Calculated properties

We ran r²SCAN+rVV10 on monoclinic C6H6N2O (P21/c) and found that its b-axis hole mass mh,b is 5.6 m_e, its hole band mass in a direction inclined at 3° to [001] is 6.3 m_e and its hole effective mass at 3° from the a* axis is 46 m_e.
We ran r2SCAN meta-GGA on orthorhombic Sn3In3Sr2 (Pmmm) and found that its average volume per atom is 28.3 Å3/atom.
When C6H5AlO6P2 (P21/c) is calculated with r²SCAN+rVV10, the m*_DOS (electrons) is 5.2 m_e, the effective density of states for electrons at T = 300 K is 3e+20 cm^-3, the energy of the next conduction band above the lowest one is 0.00 eV, the hole mass is 8.2 m_e, the hole DOS effective mass is 15 m_e and the hole effective density of states (Nv) at 300 K is 1.4e+21 cm^-3.
When tetragonal ZnAu3Ba2Ge4 (P-4m2) is calculated with r2SCAN meta-GGA, the density of states at the Fermi energy is 0.38 per eV per atom.